{"compound": "CuIrZn6", "space_group": "Pmm2", "method": "r2SCAN", "E_above_hull [meV/atom]": 38, "cohesive energy of the solid [eV atom⁻¹]": 2.65, "D(E_F) [per eV per atom]": 0.28, "bare Sommerfeld coefficient [mJ/(mol K²)]": 5.36, "density ρ [g cm⁻³]": 10.01, "SOC-corrected formation energy [eV atom⁻¹]": -0.162}
{"compound": "CoTcZr2", "space_group": "Fm-3m", "method": "r²SCAN, quasi-harmonic to first order, at constant pressure, with the electrons' part, if any", "C_p(300 K) from r2SCAN [J/(mol K)]": 96.0}
{"compound": "O7Sr2Ta2", "space_group": "C2/m", "method": "r2SCAN", "vibrational entropy S_vib at T = 50 K [J/(mol K)]": 28, "vibrational entropy S_vib at T = 100 K [J/(mol K)]": 82, "vibrational entropy S_vib at T = 200 K [J/(mol K)]": 183, "vibrational entropy S_vib at T = 298 K [J/(mol K)]": 262, "vibrational entropy S_vib at T = 600 K [J/(mol K)]": 428, "vibrational entropy S_vib at T = 1000 K [J/(mol K)]": 561, "lab value": "O7Sr2Ta2 (Cmcm): standard entropy = 245.41 J/(mol K) (298.15 K, heat capacity integration)"}
{"compound": "CrN4SrY2", "space_group": "Cmcm", "method": "r2SCAN", "E_above_hull [meV/atom]": 102, "cohesive energy of the solid [eV atom⁻¹]": 5.48, "D(E_F) [per eV per atom]": 0.19, "bare Sommerfeld coefficient [mJ/(mol K²)]": 3.60, "density ρ [g cm⁻³]": 5.25}